First-principles data

- LaCu$_3$Zn in I4mm: r2SCAN worst-axis ρ$_{0λ}$ 19.4 ×10⁻¹⁶ Ω m²
- Ca2NiRhSn4 in Amm2: r2SCAN worst-axis ρ$_{0λ}$ 22.7 ×10⁻¹⁶ Ω m²